Formula, Symmetry, Method, Result
ZrTa6C3S6, C2/m, DFT (r2SCAN), imaginary part of the interband dielectric function at 0.5 eV 61; imaginary part of the interband dielectric function at 0.75 eV 38; imaginary part of the interband dielectric function at 1 eV 29; imaginary part of the interband dielectric function at 1.25 eV 19; imaginary part of the interband dielectric function at 1.5 eV 11; imaginary part of the interband dielectric function at 2 eV 8.4
Sc3Ni4Al2, C2/m, DFT (r2SCAN), imaginary part of the interband dielectric function at 3 eV 12; imaginary part of the interband dielectric function at 5 eV 6.7
TbCd, Pm-3m, DFT (r2SCAN), imaginary part of the interband dielectric function at 0.5 eV 11; imaginary part of the interband dielectric function at 0.75 eV 12; imaginary part of the interband dielectric function at 1 eV 18; imaginary part of the interband dielectric function at 1.25 eV 23; imaginary part of the interband dielectric function at 1.5 eV 19; imaginary part of the interband dielectric function at 2 eV 16
Sr2ZnGe2Si, P63/mmc, DFT (r2SCAN), imaginary part of the interband dielectric function at 3 eV 18; imaginary part of the interband dielectric function at 5 eV 6.0
VCr2PtN, P4/mmm, DFT (r2SCAN), imaginary part of the interband dielectric function at 0.5 eV 46; imaginary part of the interband dielectric function at 0.75 eV 34; imaginary part of the interband dielectric function at 1 eV 30; imaginary part of the interband dielectric function at 1.25 eV 28; imaginary part of the interband dielectric function at 1.5 eV 27; imaginary part of the interband dielectric function at 2 eV 23
Sc3RhPt2, Cmmm, DFT (r2SCAN), imaginary part of the interband dielectric function at 0.5 eV 50; imaginary part of the interband dielectric function at 0.75 eV 18; imaginary part of the interband dielectric function at 1 eV 10; imaginary part of the interband dielectric function at 1.25 eV 7.9; imaginary part of the interband dielectric function at 1.5 eV 7.8; imaginary part of the interband dielectric function at 2 eV 6.9
CaAg4Al2, I4/mmm, DFT (r2SCAN), imaginary part of the interband dielectric function at 3 eV 8.8; imaginary part of the interband dielectric function at 5 eV 4.1
MgCuSn2P4, I-4, DFT (r2SCAN), imaginary part of the interband dielectric function at 0.5 eV 12; imaginary part of the interband dielectric function at 0.75 eV 10; imaginary part of the interband dielectric function at 1 eV 4.9; imaginary part of the interband dielectric function at 1.25 eV 2.6; imaginary part of the interband dielectric function at 1.5 eV 0.96; imaginary part of the interband dielectric function at 2 eV 2.1
TiPd4Sn, C2/m, DFT (r2SCAN), imaginary part of the interband dielectric function at 3 eV 21; imaginary part of the interband dielectric function at 5 eV 6.3
Lu2Ir3Si5, Ibam, DFT (r2SCAN), imaginary part of the interband dielectric function at 3 eV 11; imaginary part of the interband dielectric function at 5 eV 12
Sc2SnSe, Pmmn, DFT (r2SCAN), imaginary part of the interband dielectric function at 3 eV 11; imaginary part of the interband dielectric function at 5 eV 7.8
BaLa2Mn2O7, I4/mmm, r²SCAN+U, imaginary part of the interband dielectric function at 3 eV 0.87; imaginary part of the interband dielectric function at 5 eV 1.5
CuPd2O4, Fd-3m, r²SCAN+U, imaginary part of the interband dielectric function at 0.5 eV 23; imaginary part of the interband dielectric function at 0.75 eV 9.8; imaginary part of the interband dielectric function at 1 eV 2.0; imaginary part of the interband dielectric function at 1.25 eV 0.20; imaginary part of the interband dielectric function at 1.5 eV 5.9; imaginary part of the interband dielectric function at 2 eV 21
ScTiGa2, P4/mmm, DFT (r2SCAN), imaginary part of the interband dielectric function at 3 eV 14; imaginary part of the interband dielectric function at 5 eV 12
Sr2Rh3PtGa4, P-4m2, DFT (r2SCAN), imaginary part of the interband dielectric function at 3 eV 9.5; imaginary part of the interband dielectric function at 5 eV 3.6
Mg14NiSn, P-6m2, DFT (r2SCAN), imaginary part of the interband dielectric function at 0.5 eV 149; imaginary part of the interband dielectric function at 0.75 eV 87; imaginary part of the interband dielectric function at 1 eV 65; imaginary part of the interband dielectric function at 1.25 eV 54; imaginary part of the interband dielectric function at 1.5 eV 44; imaginary part of the interband dielectric function at 2 eV 21